Formula & Symmetry & Case & Method & Result & lab value \\
\hline
rhombohedral ordered Hg0.5Zn0.5Te0.5Se0.5 & #160 & element: Hg & r2SCAN+rVV10, harmonic, at constant volume & harmonic heat capacity at 298 K by r2SCAN 48.2 J/(mol K) & - \\
CaRh3Sn2 & P6/mmm & - & r²SCAN & energy above hull 30 meV/atom; cohesive energy 4.73 eV/atom; states at Fermi level 0.41 per eV per atom; unenhanced Sommerfeld coefficient 5.82 mJ/(mol K²); density 8.22 g/cm³; formation energy with spin-orbit coupling -0.569 eV/atom & - \\
tetragonal ThRhSiH & #129 & - & r²SCAN & energy above hull 0.0 meV/atom; cohesive energy 5.56 eV/atom; states at Fermi level 0.37 per eV per atom; unenhanced Sommerfeld coefficient 3.52 mJ/(mol K²); density 9.59 g/cm³; formation energy with spin-orbit coupling -0.968 eV/atom & - \\
orthorhombic HfFe6Zn6 & #71 & - & r²SCAN & energy above hull 96 meV/atom; cohesive energy 3.32 eV/atom; states at Fermi level 0.53 per eV per atom; unenhanced Sommerfeld coefficient 16.2 mJ/(mol K²); density 8.54 g/cm³; formation energy with spin-orbit coupling 0.001 eV/atom & - \\
monoclinic HgWO4 & #15 & - & r²SCAN & vibrational entropy (50 K) 20.4 J/(mol K); vibrational entropy (100 K) 52.2 J/(mol K); vibrational entropy (200 K) 106.2 J/(mol K); vibrational entropy (298 K) 148.2 J/(mol K); vibrational entropy (600 K) 237.0 J/(mol K); vibrational entropy (1000 K) 309.0 J/(mol K) & standard entropy 154 J/(mol K) (298 K) \\
cubic Mn23C6 & #225 & - & r²SCAN & isochoric heat capacity (50 K) 72 J/(mol K); isochoric heat capacity (100 K) 281 J/(mol K); isochoric heat capacity (200 K) 525 J/(mol K); isochoric heat capacity (298 K) 618 J/(mol K); isochoric heat capacity (600 K) 693 J/(mol K); isochoric heat capacity (1000 K) 713 J/(mol K) & - \\
monoclinic Pd8GaSb2 & #12 & - & r²SCAN & energy above hull 37 meV/atom; cohesive energy 4.15 eV/atom; states at Fermi level 0.36 per eV per atom; unenhanced Sommerfeld coefficient 9.2 mJ/(mol K²); density 10.76 g/cm³; formation energy with spin-orbit coupling -0.442 eV/atom & - \\
orthorhombic Nb5W & #65 & - & PBEsol+DMFT & electronic heat capacity coefficient γ 19.038 mJ/(mol K²) & - \\
cubic ordered Ta0.25Nb0.75Fe3 & #229 & - & PBEsol+DMFT & electronic heat capacity coefficient γ 35.800 mJ/(mol K²) & - \\
tetragonal NH4Te2 & #121 & - & r2SCAN+rVV10 & energy above hull 27 meV/atom; cohesive energy 2.95 eV/atom; states at Fermi level 0.12 per eV per atom; unenhanced Sommerfeld coefficient 2.03 mJ/(mol K²); density 3.91 g/cm³; formation energy with spin-orbit coupling -0.216 eV/atom & - \\
ZrRuRhAl & F-43m & - & r²SCAN & energy above hull 0.0 meV/atom; cohesive energy 6.22 eV/atom; states at Fermi level 0.05 per eV per atom; unenhanced Sommerfeld coefficient 0.44 mJ/(mol K²); density 8.69 g/cm³ & - \\
Mn8Ru & I4/mmm & - & r²SCAN & energy above hull 7 meV/atom; cohesive energy 3.63 eV/atom; states at Fermi level 0.52 per eV per atom; unenhanced Sommerfeld coefficient 10.98 mJ/(mol K²); density 7.18 g/cm³ & - \\
tetragonal ScPd4CuGa2 & #123 & - & r²SCAN & energy above hull 44 meV/atom; cohesive energy 4.41 eV/atom; states at Fermi level 0.46 per eV per atom; unenhanced Sommerfeld coefficient 8.64 mJ/(mol K²); density 9.45 g/cm³ & - \\
Yb4Si2O7S3 & I41/amd & - & r²SCAN & energy above hull 60 meV/atom; cohesive energy 5.77 eV/atom; states at Fermi level 0.90 per eV per atom; unenhanced Sommerfeld coefficient 34.1 mJ/(mol K²); density 6.94 g/cm³; formation energy with spin-orbit coupling -2.896 eV/atom & - \\
Cu5Sn4 with cobalt occupying 2 out of 15 copper sites & - & - & r²SCAN & volume change on forming from the elements -7.68 %; heat of formation -0.0357 eV/atom; energy above competing phases 0.010 eV/atom & - \\
monoclinic AgAuP3 & #12 & - & r²SCAN & vibrational entropy (50 K) 29.0 J/(mol K); vibrational entropy (100 K) 65.0 J/(mol K); vibrational entropy (200 K) 121.0 J/(mol K); vibrational entropy (298 K) 162.5 J/(mol K); vibrational entropy (600 K) 243.5 J/(mol K); vibrational entropy (1000 K) 306.0 J/(mol K) & - \\